Calculated properties

Zr3Ga7 (C2/m) was studied in DFT-r2SCAN, where its E_above_hull equals 35 meV atom⁻¹, its E_coh equals 4.25 eV atom⁻¹, its density of states at the Fermi level equals 0.39 per eV per atom, its unrenormalized Sommerfeld coefficient γ_0 equals 9.2 mJ/(mol K²) and its ρ equals 7.24 g cm⁻³.

rhombohedral PtNi3 (R-3m, rhombohedral) (applied [1-100]–[0001] shear of +4.5%) was studied in PBEsol+DMFT, where its linear specific heat coefficient γ equals 72.52 mJ/(mol K²).

Within r2SCAN+DMFT at 600 K with a fixed double counting, orthorhombic YNiAl5 (Cmcm, orthorhombic) (double counting: fixed, bands: r2scan, kelvin: 600) is found to have a proportion of states on the magnetic ions at the poorer edge of the DMFT band gap, defined as 0 if the gap is absent or set by a broad band of 0.00 % and an electronic heat capacity coefficient by DMFT of 8.82 mJ/(mol K²).

Within PET-MAD, harmonic, at constant volume, on a structure that the potential relaxed and DFT didn't, trigonal NiGe4 (P-3m1, trigonal) is found to have a harmonic phonon heat capacity at 298 K calculated with a machine-learned potential of 117.0 J/(mol K).

Within PBEsol+DMFT, orthorhombic Ag6Pd2Sn3Sb (Pmm2, orthorhombic) is found to have a linear specific heat coefficient γ of 12.05 mJ/(mol K²).

NaVCoP2 (I-4m2) was studied in PBEsol+DMFT, where its linear specific heat coefficient γ equals 26.340 mJ/(mol K²).

orthorhombic MgAu2Zn5 (Immm, orthorhombic) was studied in DFT-r2SCAN, where its E_above_hull equals 87 meV atom⁻¹, its E_coh equals 2.15 eV atom⁻¹, its density of states at the Fermi level equals 0.28 per eV per atom, its unrenormalized Sommerfeld coefficient γ_0 equals 5.28 mJ/(mol K²), its ρ equals 9.08 g cm⁻³ and its formation energy with SOC equals -0.175 eV atom⁻¹.

Within PBEsol+DMFT, a (0001) surface slab of Ir4Co (slab thickness ca. 11 Å, Miller indices {111} in the underlying cubic lattice, Rh substitution at the outermost Ir positions) is found to have a linear specific heat coefficient γ of 37.610 mJ/(mol K²).